Task: estimate the r²SCAN result for monoclinic Mg5CrSe6 [C2/m, No. 12].
Answer: Curie–Weiss temperature -0.097 K

Q: What does r²SCAN give for cubic Ba2ZnRhO6 [Fm-3m, No. 225]?
A: The Curie–Weiss temperature is -203 K.

Q: What does r²SCAN+rVV10 give for monoclinic IrF5 [C2/c, No. 15]?
A: The Curie–Weiss temperature is -73 K.

Q: What does r²SCAN+rVV10 give for Ba2AlTiTe5 [Cmc21]?
A: The Curie–Weiss temperature is 118 K.

Q: What does r²SCAN+rVV10 give for triclinic C28H26Mn2N4O10 [P-1, No. 2]?
A: The Curie–Weiss temperature is 1.1 K.

Task: estimate the r²SCAN result for orthorhombic NiIr5 [Cmmm, No. 65].
Answer: Curie–Weiss temperature 101 K

Q: What does r²SCAN+U give for orthorhombic RbNa2MoF6 [Pnnm, No. 58]?
A: The Curie–Weiss temperature is -0.13 K.

Q: What does r²SCAN+U give for orthorhombic EuAl [Pmmn, No. 59]?
A: The Curie–Weiss temperature is 191 K and the magnon bandwidth W is 25 meV.

Task: estimate the r²SCAN+U result for Pb2Cu(BO3)2 [P21/c].
Answer: Curie–Weiss temperature 0.81 K

Task: estimate the r²SCAN result for Gd2Ti2O7 [Fd-3m].
Answer: Curie–Weiss temperature -18 K
In the lab, Gd2Ti2O7 (Fd-3m) shows a Curie-Weiss temperature of -10 K (pyrochlore, approximate).

Q: What does r²SCAN+U give for triclinic CoV2O6?
A: The Curie–Weiss temperature is 16 K.

Q: What does r²SCAN give for tetragonal FeMoO4F [P4/nmm, No. 129]?
A: The Curie–Weiss temperature is -271 K.

Task: estimate the r²SCAN result for PdSb2O6 [P42/mnm].
Answer: Curie–Weiss temperature -122 K

Q: What does r²SCAN+U give for tetragonal FeInTeO6 [P42nm, No. 102]?
A: The Curie–Weiss temperature is -77 K.

Task: estimate the r²SCAN result for KCr3Se3 [P63/m].
Answer: Curie–Weiss temperature -1480 K, magnon bandwidth W 232 meV, spin-wave velocity along the fastest direction 75 km s⁻¹ and minimum spin-wave velocity 11 km s⁻¹

Q: What does r²SCAN+U+rVV10 give for triclinic V2Te2O7F2 [P-1, No. 2]?
A: The Curie–Weiss temperature is 6.3 K.